r2SCAN and r2SCAN+rVV10 run on orthorhombic Ba2ScGaS5 (Cmc21, orthorhombic) (remark: signs depend on the cell's orientation) finished: r42 (ionic) = -0.93 pm/V, r23 (ionic) = -0.89 pm/V, r13 (ionic) = 0.45 pm/V, r33 (ionic) = -0.70 pm/V, r51 (ionic) = 0.11 pm/V
r²SCAN run on orthorhombic La4O4SeS2 (Amm2, orthorhombic) (remark: signs depend on the cell's orientation) finished: r13 (ionic) = 1.66 pm/V, r33 (ionic) = 1.22 pm/V, r51 (ionic) = -0.24 pm/V, r23 (ionic) = -0.12 pm/V, r42 (ionic) = 0.02 pm/V
r²SCAN run on Ge3Si13 (P1) (remark: signs depend on the cell's orientation) finished: r33 (ionic) = 0.00 pm/V, r22 (ionic) = 0.00 pm/V, r61 (ionic) = 0.00 pm/V, r12 (ionic) = 0.00 pm/V, r51 (ionic) = 0.00 pm/V, r43 (ionic) = 0.00 pm/V
r²SCAN run on rhombohedral CaZr(SO4)3 (R3c, rhombohedral) (remark: signs depend on the cell's orientation) finished: r13 (ionic) = -1.36 pm/V, r22 (ionic) = -0.72 pm/V, r33 (ionic) = 0.62 pm/V, r51 (ionic) = -0.19 pm/V
r2SCAN and r2SCAN+rVV10 run on tetragonal YAgTe2 (P-421m, tetragonal) (remark: signs depend on the cell's orientation) finished: r41 (ionic) = 0.86 pm/V, r63 (ionic) = 0.05 pm/V
r²SCAN run on monoclinic Ag2MgSiSe3S (Cm, monoclinic) (remark: signs depend on the cell's orientation) finished: r51 (ionic) = 1.26 pm/V, r42 (ionic) = -0.93 pm/V, r13 (ionic) = 0.47 pm/V, r23 (ionic) = -0.19 pm/V, r11 (ionic) = 0.00 pm/V, r62 (ionic) = 0.16 pm/V
r²SCAN run on trigonal Pb2(BO3)Br (P321, trigonal) (remark: signs depend on the cell's orientation) finished: r11 (ionic) = 1.80 pm/V, r41 (ionic) = 0.36 pm/V
r²SCAN run on trigonal BiB2O4F (P32, trigonal) (remark: signs depend on the cell's orientation) finished: r33 (ionic) = 3.35 pm/V, r22 (ionic) = 1.31 pm/V, r51 (ionic) = 1.34 pm/V, r13 (ionic) = 1.30 pm/V, r41 (ionic) = -0.11 pm/V, r11 (ionic) = 0.12 pm/V